{"formula": "CdHgZn2Se4", "sg": "Cm", "xc": "Stillinger-Weber (force field)", "conventional cell volume [Å³]": 403.3, "number of formula units Z": 2}
{"formula": "RhRuO4", "sg": "Cmmm", "xc": "r2SCAN meta-GGA", "conventional cell volume (Z = 2) [Å³]": 124.8}